Computed values

orthorhombic ordered Zr₀.₅Ti₀.₅Ni₃ (Cmmm, #65) was studied in HISS+SOC, where its unit cell volume (16 atoms) equals 191.6 Å³ and its volume per atom equals 11.98 Å³.

Within DFT (PBEsol), trigonal Mg₃Zn₄Ge₄TeO₁₈ (P3, #143) is found to have a cell volume V of 303.6 Å³ and a number of atoms in the cell of 30.

rhombohedral LiYTe₂ (R3̄m, #166) was studied in DFT (PBEsol), where its cell volume V (hexagonal axes, 12 atoms) equals 329.9 Å³.

monoclinic Ge₂SeTe (Pm, #6) was studied in r2SCAN+rVV10, where its unit cell volume equals 215.6 Å³ and its number of formula units Z equals 2.

Sn (Fm-3m) was studied in AM05 (remark: doubtful: the k-mesh, or the interpolation on it, may be too coarse), where its unit-cell volume equals 106.0 Å³, its number of atoms in the cell equals 4 and its volume per atom equals 26.49 Å³.

trigonal CsPbO₆I (P312, #149) was studied in SevenNet-0 (machine-learned potential), where its unit-cell volume equals 183.7 Å³ and its number of atoms in the cell equals 9.

hexagonal MgScInC (P6̄m2, #187) was studied in r2SCAN meta-GGA, where its cell volume (8 atoms) equals 150.7 Å³ and its volume per atom equals 18.84 Å³.

cubic thallium tantalum selenide (I4̄3m, #217) was studied in r2SCAN+rVV10, where its unit cell volume equals 490.4 Å³ and its number of formula units Z equals 2.

Within DFT (PBEsol), orthorhombic Zn₃ScS₄ (Cmmm, #65) is found to have a unit cell volume (16 atoms) of 264.8 Å³.

trigonal TeSe₂ (P3̄m1, #164) was studied in r2SCAN+D4, where its unit cell volume (3 atoms) equals 83.01 Å³.

tetragonal Ta₂Sb (P4/nmm, #129) was studied in r2SCAN meta-GGA, where its volume of the unit cell (6 atoms) equals 129.5 Å³.

hexagonal HfZrSbAs (P6̄m2, #187) was studied in PET-OMat-S (machine-learned potential), where its unit cell volume equals 178.2 Å³, its number of formula units Z equals 2 and its volume per atom equals 22.28 Å³.

Within DFT (PBE), fcc elemental silver is found to have a cell volume V of 71.32 Å³ and a number of atoms in the cell of 4.

tetragonal silicon dioxide (I4/m, #87) was studied in rigid-ion Morse (force field), where its conventional cell volume equals 256.1 Å³, its number of atoms in the cell equals 24 and its volume per atom equals 10.67 Å³.

Within DFT-LDA, rhombohedral NaZrS₂ (R3m, #160) is found to have a unit-cell volume (hexagonal axes) of 227.6 Å³ and a number of formula units Z of 3.

Zr2GeSiO8 (R3m) was studied in DFT (PBE), where its cell volume (hexagonal axes) equals 896.8 Å³ and its number of atoms in the cell equals 36.

Within r2SCAN+rVV10, tetragonal BaLa₂PdO₅ (P4/mbm, #127) is found to have a unit cell volume (18 atoms) of 278.1 Å³.

Within DFT (PBE), cubic La₄Al₃FeO₁₂ (Im3̄m, #229) (remark: doubtful) is found to have a unit-cell volume (Z = 2) of 443.9 Å³.

Within HSE06+D3(BJ), trigonal TiSnTaS₆ (P3m1, #156) is found to have a unit cell volume of 172.9 Å³, a number of formula units Z of 1 and a volume per atom of 19.21 Å³.

Within DFT (PBE), La2PdSiO6 (P4/mmm) is found to have a volume of the unit cell of 123.1 Å³ and a number of formula units Z of 1.

Within r2SCAN+D3(BJ), triclinic C₆H₁₂O₂ (P1̄, #2) (remark: doubtful: the cell isn't fully relaxed) is found to have a volume of the conventional unit cell (40 atoms) of 327.7 Å³.

tetragonal Sr₃CaZn₂ (P4/mmm, #123) was studied in WC, where its unit-cell volume equals 197.1 Å³ and its number of formula units Z equals 1.

Within DFT (PBE), cubic AgTe (F4̄3m, #216) is found to have a unit cell volume (Z = 4) of 253.9 Å³.

tetragonal Sr₂ZnO₂ClBr (I4mm, #107) was studied in GAM, where its unit cell volume (Z = 2) equals 288.6 Å³ and its volume per atom equals 20.62 Å³.

orthorhombic Ca₂Pd₄Bi₃ (Cmce, #64) was studied in r2SCAN meta-GGA, where its volume of the conventional unit cell (36 atoms) equals 815.4 Å³.

BeAg2SnTe4 (P1) was studied in MACE-MPA-0 (machine-learned potential), where its cell volume (Z = 2) equals 498.5 Å³ and its volume per atom equals 31.16 Å³.

Within DFT (PBE), scrutinyite-type stannic oxide is found to have a unit cell volume (12 atoms) of 148.5 Å³.

Within r2SCAN+D3, orthorhombic Ba₂BiInS₅ (Cmc2₁, #36) is found to have a unit cell volume of 978.5 Å³, a number of formula units Z of 4 and a volume per atom of 27.18 Å³.

Within DFT-LDA, tetragonal CaNi₂P₂ (I4/mmm, #139) is found to have a conventional cell volume of 134.1 Å³ and a number of formula units Z of 2.

orthorhombic CaMg₂Te₃ (Cmcm, #63) was studied in DFT (PBEsol), where its volume of the unit cell (Z = 4) equals 806.3 Å³.

tetragonal Ca₃ZnO₄ (P4/mmm, #123) was studied in SevenNet-l3i5 (machine-learned potential), where its unit cell volume (8 atoms) equals 105.6 Å³.

MnFe3Ni2 (P4mm) was studied in r2SCAN meta-GGA (remark: doubtful: it relaxed to a cell whose proportions differ from the given one's by over 8%), where its conventional cell volume (Z = 1) equals 72.00 Å³.